La₄BCl₄ (C2/m, #12) / r²SCAN+rVV10 / absorption cross section per unit volume of a small sphere in water from 400 to 700 nm: 26 μm²/μm³ / absorption cross section per unit volume of a small sphere in water from 700 to 1350 nm: 14 μm²/μm³
Ba2AgZn3Al4 (P-4m2) / r²SCAN / absorption cross section per unit volume of a small sphere in water from 400 to 700 nm: 17 μm²/μm³ / absorption cross section per unit volume of a small sphere in water from 700 to 1350 nm: 6.6 μm²/μm³
ZrTa (P4/nmm, #129) / r²SCAN / absorption cross section per unit volume of a small sphere in water from 400 to 700 nm: 18 μm²/μm³ / absorption cross section per unit volume of a small sphere in water from 700 to 1350 nm: 3.8 μm²/μm³
YHfZn17 (R3m) / r²SCAN / absorption cross section per unit volume of a small sphere in water from 400 to 700 nm: 8.7 μm²/μm³ / absorption cross section per unit volume of a small sphere in water from 700 to 1350 nm: 4.2 μm²/μm³
Hf₅ZrN₆ (C2/m, #12) / r²SCAN / absorption cross section per unit volume of a small sphere in water from 400 to 700 nm: 67 μm²/μm³ / absorption cross section per unit volume of a small sphere in water from 700 to 1350 nm: 0.55 μm²/μm³
Sc₂NiAuC (P4/mmm, #123) / r²SCAN / absorption cross section per unit volume of a small sphere in water from 400 to 700 nm: 21 μm²/μm³ / absorption cross section per unit volume of a small sphere in water from 700 to 1350 nm: 8.3 μm²/μm³
Ca₈RhAg₂ (C2/m, #12) / r²SCAN / absorption cross section per unit volume of a small sphere in water from 400 to 700 nm: 48 μm²/μm³ / absorption cross section per unit volume of a small sphere in water from 700 to 1350 nm: 7.3 μm²/μm³
MgHf2Pd3 (P-3m1) / r²SCAN / absorption cross section per unit volume of a small sphere in water from 400 to 700 nm: 26 μm²/μm³ / absorption cross section per unit volume of a small sphere in water from 700 to 1350 nm: 6.3 μm²/μm³
Sc₃Au₄Al₇ (C2/m, #12) / r²SCAN / absorption cross section per unit volume of a small sphere in water from 400 to 700 nm: 15 μm²/μm³ / absorption cross section per unit volume of a small sphere in water from 700 to 1350 nm: 4.7 μm²/μm³
BaCa₂Pt₇B₂ (R3̄m, #166) / r²SCAN / absorption cross section per unit volume of a small sphere in water from 400 to 700 nm: 21 μm²/μm³ / absorption cross section per unit volume of a small sphere in water from 700 to 1350 nm: 3.9 μm²/μm³
Pd4Pt4Cu (I4/mmm) / r²SCAN / absorption cross section per unit volume of a small sphere in water from 400 to 700 nm: 13 μm²/μm³ / absorption cross section per unit volume of a small sphere in water from 700 to 1350 nm: 2.6 μm²/μm³
Y6Bi3SbSe2 (C2/m) / r²SCAN+rVV10 / absorption cross section per unit volume of a small sphere in water from 400 to 700 nm: 12 μm²/μm³ / absorption cross section per unit volume of a small sphere in water from 700 to 1350 nm: 8.7 μm²/μm³
YMg₄Ag (P6̄2m, #189) / r²SCAN / absorption cross section per unit volume of a small sphere in water from 400 to 700 nm: 19 μm²/μm³ / absorption cross section per unit volume of a small sphere in water from 700 to 1350 nm: 4.4 μm²/μm³
Mg8Pt2Ag (C2/m) / r²SCAN / absorption cross section per unit volume of a small sphere in water from 400 to 700 nm: 15 μm²/μm³ / absorption cross section per unit volume of a small sphere in water from 700 to 1350 nm: 2.7 μm²/μm³
Sr2PdPt4Ge3 (P-4m2) / r²SCAN / absorption cross section per unit volume of a small sphere in water from 400 to 700 nm: 24 μm²/μm³ / absorption cross section per unit volume of a small sphere in water from 700 to 1350 nm: 6.7 μm²/μm³
B2 TiNi (Pm-3m) / r²SCAN / absorption cross section per unit volume of a small sphere in water from 400 to 700 nm: 10 μm²/μm³ / absorption cross section per unit volume of a small sphere in water from 700 to 1350 nm: 10 μm²/μm³
Nb₃Ni₂Pt₃ (Immm, #71) / r²SCAN / absorption cross section per unit volume of a small sphere in water from 400 to 700 nm: 11 μm²/μm³ / absorption cross section per unit volume of a small sphere in water from 700 to 1350 nm: 3.8 μm²/μm³
ZrZn (Pnma, #62) / r²SCAN / absorption cross section per unit volume of a small sphere in water from 400 to 700 nm: 15 μm²/μm³ / absorption cross section per unit volume of a small sphere in water from 700 to 1350 nm: 5.4 μm²/μm³
Sr₂GaGeAs (P2₁/m, #11) / r²SCAN+rVV10 / absorption cross section per unit volume of a small sphere in water from 400 to 700 nm: 13 μm²/μm³ / absorption cross section per unit volume of a small sphere in water from 700 to 1350 nm: 3.5 μm²/μm³
RuPt2Au (R-3m) / r²SCAN / absorption cross section per unit volume of a small sphere in water from 400 to 700 nm: 11 μm²/μm³ / absorption cross section per unit volume of a small sphere in water from 700 to 1350 nm: 2.2 μm²/μm³
TiNbSi₂Sb₂ (P4mm, #99) / r²SCAN / absorption cross section per unit volume of a small sphere in water from 400 to 700 nm: 7.0 μm²/μm³ / absorption cross section per unit volume of a small sphere in water from 700 to 1350 nm: 3.7 μm²/μm³
Sr₂Pd₅Zn₄ (Fmmm, #69) / r²SCAN / absorption cross section per unit volume of a small sphere in water from 400 to 700 nm: 23 μm²/μm³ / absorption cross section per unit volume of a small sphere in water from 700 to 1350 nm: 5.2 μm²/μm³
Nb3S (I-42m) / r²SCAN / absorption cross section per unit volume of a small sphere in water from 400 to 700 nm: 9.5 μm²/μm³ / absorption cross section per unit volume of a small sphere in water from 700 to 1350 nm: 3.0 μm²/μm³
ZrIn₂ (Pnma, #62) / r²SCAN / absorption cross section per unit volume of a small sphere in water from 400 to 700 nm: 12 μm²/μm³ / absorption cross section per unit volume of a small sphere in water from 700 to 1350 nm: 5.4 μm²/μm³